Computed values

r2SCAN+rVV10 gives TlLaTeSe in R3m a nearest neighbours (La–Se) of 3.01 Å, a nearest neighbours (La–Te) of 3.24 Å and a nearest neighbours (Tl–Te) of 3.39 Å.

r2SCAN+rVV10 predicts that Tl4AtCl3 in Cmmm has a nearest neighbours (Tl–Cl) of 3.12 Å and a nearest neighbours (Tl–At) of 3.43 Å.

r2SCAN gives Mg2Ir5SnSi2 in P4/mbm a nearest neighbours (Ir–Si) of 2.37 Å, a nearest neighbours (Mg–Si) of 2.69 Å and a nearest neighbours (Ir–Sn) of 2.73 Å.

r2SCAN+rVV10 predicts that Ag2SbAsTe4 in P2/m has a nearest neighbours (Ag–Te) of 2.93 Å, a nearest neighbours (As–Te) of 2.96 Å and a nearest neighbours (Sb–Te) of 3.03 Å.

r2SCAN+U predicts that Na2CuMnF8 in Cmmm has a nearest neighbours (Mn–F) of 1.80 Å, a nearest neighbours (Cu–F) of 1.81 Å and a nearest neighbours (Na–F) of 2.20 Å.

r2SCAN+rVV10 predicts that Pb2EuI6 in R-3m has a nearest neighbours (Eu–I) of 3.23 Å and a nearest neighbours (Pb–I) of 3.24 Å.

r2SCAN+rVV10 gives NaVP2Se6 in C2 a nearest neighbours (P–Se) of 2.20 Å, a nearest neighbours (V–Se) of 2.51 Å and a nearest neighbours (Na–Se) of 2.93 Å.

r2SCAN gives LaYCo3 in Cmcm a nearest neighbours (Co–Co) of 2.27 Å, a nearest neighbours (Y–Co) of 2.92 Å and a nearest neighbours (La–Co) of 3.12 Å.

r2SCAN+U gives KMnH2BP2O9 in P21/c a nearest neighbours (H–O) of 0.97 Å, a nearest neighbours (B–O) of 1.46 Å, a nearest neighbours (P–O) of 1.50 Å, a nearest neighbours (Mn–O) of 2.11 Å and a nearest neighbours (K–O) of 2.62 Å.

r2SCAN gives Fr2NiH6 in Fm-3m a nearest neighbours (Ni–H) of 1.50 Å and a nearest neighbours (Fr–H) of 3.25 Å.

r2SCAN+U+rVV10 gives TlAgFe2I8 in C2/m a nearest neighbours (Fe–I) of 2.54 Å, a nearest neighbours (Ag–I) of 2.94 Å and a nearest neighbours (Tl–I) of 3.47 Å.

r2SCAN+rVV10 gives Ba3P2Se8 in P-3m1 a nearest neighbours (P–Se) of 2.16 Å and a nearest neighbours (Ba–Se) of 3.17 Å.